{"compound": "Pd₄Pt₄Ga", "space_group": "I4/mmm", "method": "r2SCAN", "plasma frequency [eV]": 5.69, "rms electron group velocity at E_F [×10⁵ m/s]": 4.06, "ρ·λ [×10⁻¹⁶ Ω m²]": 7.27, "lowest plasma frequency ω_p [eV]": 5.43, "highest plasma frequency ω_p in any direction [eV]": 6.17, "resistivity scaling figure of merit ρλ for the best axis [×10⁻¹⁶ Ω m²]": 6.43}
{"compound": "ordered Mg₀.₅Zn₀.₅Au", "space_group": "P6₃/mmc", "method": "r2SCAN", "plasma frequency [eV]": 7.08, "rms electron group velocity at E_F [×10⁵ m/s]": 10.0, "ρ·λ [×10⁻¹⁶ Ω m²]": 10.4, "lowest plasma frequency ω_p [eV]": 6.20, "highest plasma frequency ω_p in any direction [eV]": 7.48, "resistivity scaling figure of merit ρλ for the best axis [×10⁻¹⁶ Ω m²]": 9.54}